| Compound | Space group | Functional | Remark | Computed electronic band gap [eV] |
|---|---|---|---|---|
| TmRu3B2 | P6/mmm | r2SCAN | 4f levels left out | 0.00 |
| HfIr3B | Pm-3m, cubic | r2SCAN | - | 0.00 |
| Ca2AuP | R3m, rhombohedral | HSE06 | - | 0.69 |
| Rb2CrF6 | I4/mmm | r2SCAN | - | 0.83 |
| Sr4Re6O19 | I23 | r2SCAN | - | 0.00 |
| Rb4NaMg3F12 | Im-3m, cubic | r2SCAN | - | 0.00 |
| Tl2Ag2MnO6 | C2/m, monoclinic | HSE06 | - | 1.22 |
| Sr2Ga5Al3 | Ibam, orthorhombic | r2SCAN | - | 0.00 |